First-principles data

Calculations on orthorhombic Ga2BiSbO8 (No. 65) with DFT-PBEsol yield a lowest zone-centre optic mode frequency (negative when imaginary) of 94.25 cm^-1.
Calculations on Li on the Cd site (LiCd) in monoclinic Cd3Se2S (No. 9) (site 4a at 0 0.08 0, in the growth that favours it most) with r²SCAN+rVV10 with HSE06 band edges yield a formation energy for E_F in the middle of the band gap of 0.46 eV.
With DFT (r2SCAN), we obtain for tetragonal CaAuZnSi2 (No. 119) a magnitude of C_Q(Zn) of 9.88 MHz and a highest Zn NQR frequency of 2.96 MHz.
With DFT (r2SCAN), we obtain for FeNiIr (Imm2) a DOS(E_F) of 0.93 per eV per atom.
With DFT (r2SCAN), we obtain for orthorhombic CuSi2P3 (No. 44) a principal component of the electric field gradient at the copper site of 3.07 ×10²¹ V/m², an asymmetry parameter η of the Cu EFG tensor of 0.39, a magnitude of C_Q(Cu) of 16.3 MHz, a highest Cu NQR frequency of 8.35 MHz, a principal component of the electric field gradient at the silicon site of -2.04 ×10²¹ V/m² and an asymmetry parameter η of the Si EFG tensor of 0.03.
With r²SCAN with spin–orbit coupling, we obtain for electron carriers in orthorhombic C2H6KN4O4P (No. 43) (remark: The electrons are so heavy that they may hop rather than move in bands, which the calculation assumes) a Seebeck coefficient at 600 K and a carrier concentration of 1e+18 cm⁻³ of -832 μV/K, a Seebeck coefficient at 600 K and a carrier concentration of 1e+19 cm⁻³ of -634 μV/K, a Seebeck coefficient at 600 K and a carrier concentration of 1e+20 cm⁻³ of -436 μV/K and a Seebeck coefficient at 600 K and a carrier concentration of 1e+21 cm⁻³ of -236 μV/K.
Calculations on C16H12N2O2 (P-1) with r²SCAN+rVV10 yield a stiffness matrix element C45 of -3.2 GPa, a stiffness matrix element C46 of 1.4 GPa and a stiffness matrix element C56 of -4.0 GPa.
Calculations on tetragonal AgReO4 (No. 88) with r²SCAN, of the electrons alone, at long wavelengths yield a birefringence magnitude of 0.003 and an optical refractive index of 2.068.
With r²SCAN+rVV10, we obtain for monoclinic Ba4TeSeI2 (No. 10) (at 300 K) (remark: metallic, and in good metals electrons carry most of the heat; the lattice part leaves out scattering by electrons, so may be too high) an intragrain lattice thermal conductivity along a for a grain size of 100 nm of 4.4 W/mK, a phonon thermal conductivity in the b direction inside one 100 nm grain of 4.6 W/mK and an intragranular κ_lat along the c axis (grain size 100 nm) of 4.0 W/mK.
With DFT (r2SCAN), we obtain for rhombohedral LuZn3GaO6 (No. 160) a magnitude of C_Q(Ga) of 26.4 MHz and a highest Ga NQR frequency of 13.2 MHz.
Calculations on orthorhombic TiCoSi (No. 62) with DFT (r2SCAN) yield a calculated band gap E_g of 0.0 eV.
Calculations on orthorhombic Ba2ScAlTe5 (No. 36) with r²SCAN+rVV10 and r²SCAN yield a stiffness matrix element C11 of 73.8 GPa, a stiffness matrix element C12 of 19.3 GPa, a stiffness matrix element C13 of 26.6 GPa, a stiffness matrix element C22 of 42.7 GPa, a stiffness matrix element C23 of 26.5 GPa and a stiffness matrix element C33 of 46.6 GPa.
Calculations on orthorhombic ScPd3Zn2 (No. 65) with DFT (r2SCAN) yield a shear modulus of 49.6 GPa, a Young's modulus of elasticity of 133 GPa, a Poisson's ratio σ of 0.35, a ρ of 9.11 g/cm³, a bulk modulus of 144 GPa and a universal anisotropy index A^U of 0.69.
Calculations on triclinic Ti4O7 (No. 1) with r²SCAN+U yield a largest sphere-integrated spin magnetic moment of 0.61 μB.
Calculations on NbCoP2 (Pnma) with DFT (r2SCAN) yield a volume-specific absorption cross-section σ_abs/V of a small sphere in H₂O (400–700 nm) of 11 μm²/μm³ and a volume-specific absorption cross-section σ_abs/V of a small sphere in H₂O (700–1350 nm) of 5.8 μm²/μm³.
With DFT (r2SCAN), we obtain for tetragonal Ba2BiCoO6 (No. 139) a Curie–Weiss temperature of -511 K.
Calculations on tetragonal LiMgSbO4 (No. 82) with hybrid DFT (HSE06) yield a calculated smallest direct gap of 4.43 eV.
With DFT (r2SCAN), we obtain for orthorhombic ScTi2N3 (No. 71) an average phonon frequency of the Sc atoms of 312 cm^-1, an average phonon frequency of the Ti atoms of 250 cm^-1 and an average phonon frequency of the N atoms of 518 cm^-1.
With r²SCAN+U, we obtain for monoclinic CaNi(SO4)2 (No. 12) a largest sphere-integrated spin magnetic moment of 1.73 μB.
Calculations on anti-Ruddlesden-Popper Sr4Sb2O (No. 139) with r²SCAN with spin–orbit coupling yield an undoped electrical conductivity over relaxation time at 600 K of 5e-05 ×10¹⁸ per Ω m s and an undoped electrical conductivity over relaxation time at 900 K of 0.0039 ×10¹⁸ per Ω m s.
With DFT (r2SCAN), we obtain for tetragonal SrPt3As (No. 107) a magnitude of C_Q(As) of 36.6 MHz and a highest As NQR frequency of 18.3 MHz.
Calculations on the (010) surface of Mg3MoN4 (Pmn21) (ending in Mg2N2 over MgMoN, from the bulk band edges) with DFT (r2SCAN) yield a valence band maximum below the vacuum level of 5.1 eV.
Calculations on monoclinic Ca4Ni2RuC5 (No. 5) with a learned potential, harmonic, on a structure that the potential relaxed and DFT didn't yield a MLIP-predicted lowest ω_opt(Γ) (< 0 if imaginary) of 95 cm^-1, a maximum phonon frequency at Γ from a machine-learned interatomic potential (no NAC) of 1691 cm^-1, a minimum phonon frequency over cell-doubling q-points with a machine-learned interatomic potential (negative values denote imaginary frequencies) of 42 cm^-1, a largest imaginary phonon frequency from a machine-learning potential (given as negative, 0 if none) of -24 cm^-1 and a phonon ω_max (MLIP) of 1693 cm^-1.
With PBEsol+DMFT at 600 K, paramagnetic, we obtain for CoNb8N9 (P-6m2) (double counting: following, bands: pbesol, kelvin: 600) a paramagnetic DMFT band gap of 0.0 eV, a DMFT mass enhancement of 1.50, a Sommerfeld parameter γ per f.u. in dynamical mean-field theory (DMFT) of 11.2 mJ/(mol K²), a largest dynamically screened local magnetic moment along a single axis in the paramagnetic phase (DMFT) of 0.60 μB and a maximum root-mean-square z component of the instantaneous local moment in DMFT of 1.62 μB.